Calculated properties

## MgTaCoIr (F-43m)
r2SCAN meta-GGA results
Fermi-level DOS including spin-orbit effects: 0.31 per eV per atom
cohesive energy including spin-orbit coupling: 5.52 eV atom⁻¹

## Pt5Zn4Al (P4/mmm)
r2SCAN meta-GGA results
Fermi-level DOS including spin-orbit effects: 0.21 per eV per atom
cohesive energy including spin-orbit coupling: 4.22 eV atom⁻¹

## Y2CoPt4Ge3 (P-4m2)
r2SCAN meta-GGA results
Fermi-level DOS including spin-orbit effects: 0.53 per eV per atom

## CaMgPt2Si2 (P-3m1)
r2SCAN meta-GGA results
Fermi-level DOS including spin-orbit effects: 0.37 per eV per atom
cohesive energy including spin-orbit coupling: 4.79 eV atom⁻¹